r2SCAN+rVV10 predicts that monoclinic CaLi₂GeCl₆ [C2/c] has a mean Bader charge (Li) of 0.90 e, a mean Bader charge (Ca) of 1.60 e, a mean Bader charge (Ge) of 1.20 e and a mean Bader charge (Cl) of -0.77 e.

LDA gives cinnabar-phase cadmium(II) telluride (ε_[11̄00] = -0.5%, uniaxial) a lowest optical phonon at the zone centre (negative if imaginary) of 25.33 cm⁻¹.

r²SCAN predicts that hexagonal molybdenum mononitride (MoN) [P6̄m2] has a logarithmic mean energy of the phonons that couple in r2SCAN of 26.3 meV, a London penetration depth without defects in r2SCAN of 42 nm, a coherence length without defects in r2SCAN of 58 nm, a spread of the superconducting gap over the Fermi surface in r2SCAN of 52 % and a product of λ and the phonons' mean square energy in r2SCAN of 958 meV².

r2SCAN + spin-orbit coupling predicts that monoclinic AuSiAs [C2] (remark: The undoped crystal's own electrons and holes change the coefficient by 10 μV/K or more up to 10¹⁸ per cm³ at 600 K and up to 10¹⁹ at 900 K, and the second set's often at heavier doping and lower temperature too. Those values hang on the gap, and on giving electrons and holes the same relaxation time. r2SCAN usually makes a gap too narrow. HSE06 gives these bands a gap of 0.78 eV) has a undoped Seebeck coefficient with scattering by density of states (300 K) of 409 μV/K, a undoped Seebeck coefficient with scattering by density of states (600 K) of 213 μV/K and a undoped Seebeck coefficient with scattering by density of states (900 K) of 113 μV/K.